DFT results

Task: estimate the HSE12s+SOC result for ScZn3InO6 (space group R3m).
Answer: theoretical Eg^dir 3.436 eV

Q: What does DFT (PBEsol) give for Rb2SBr4 (space group I4/mmm)?
A: The theoretical Eg^dir is 1.878 eV.